{"compound": "MgHgSe2", "space_group": "P3m1", "system": "point defect Hg_Se, Wyckoff 1b, x = 1/3, y = 2/3, z = 0.11, at the chemical potential limit most favourable to the defect", "method": "r²SCAN+rVV10 with HSE06 band edges", "remark": "further charges may be stable", "defect formation energy at the valence band maximum (q = +2) [eV]": 0.98, "defect formation energy at the valence band maximum (q = +1) [eV]": 2.06, "defect formation energy at the valence band maximum (q = 0) [eV]": 2.60}
{"compound": "RbSrUBr6", "space_group": "P-31c", "method": "r²SCAN+U", "energy above the convex hull [meV per atom]": 29, "density [g cm⁻³]": 3.88}
{"compound": "P63/mmc Tc(10-10) on Cmc21 SrBi2Ta2O9(110)", "method": "r²SCAN+rVV10", "smallest cross-interface atomic separation [Å]": 1.95, "interface dipole barrier [eV]": 0.45}
{"compound": "La2FeGa2Ge4", "space_group": "I4/mmm", "method": "DFT-r2SCAN", "Bader partial charge averaged over La sites [e]": 1.42, "Bader partial charge averaged over Fe sites [e]": 0.29, "Bader partial charge averaged over Ga sites [e]": -0.24, "Bader partial charge averaged over Ge sites [e]": -0.66}
{"compound": "Sc2HfPt2", "space_group": "P4/mbm", "method": "DFT-r2SCAN", "ratio of absorption cross-section to particle volume for a small sphere suspended in water at wavelengths of 400 to 700 nm [μm²/μm³]": 19, "ratio of absorption cross-section to particle volume for a small sphere suspended in water at wavelengths of 700 to 1350 nm [μm²/μm³]": 4.3}
{"compound": "HfSnO4", "space_group": "I-4m2", "system": "Sn 3d core level, reference: white tin, in space group 141", "method": "DFT-r2SCAN", "VBM-referenced binding energy (BE) [eV]": 484.13, "BE shift [eV]": -0.77, "initial-state term of the binding energy shift ΔEB [eV]": -2.63, "final-state part of the XPS binding energy shift [eV]": 1.86}
{"compound": "Sr2CrTaO6", "space_group": "Fm-3m", "method": "GW (G0W0 from r²SCAN)", "theoretical minimum direct band gap [eV]": 3.51, "theoretical SOC-corrected band gap [eV]": 3.36, "renormalisation factor Z at the valence-band maximum": 0.71, "renormalisation factor Z at the conduction-band minimum": 0.77}
{"compound": "La6Ge2TeSe3", "space_group": "C2/m", "method": "r²SCAN+rVV10", "ρ × λ (worst axis) [×10⁻¹⁶ Ω m²]": 32.0}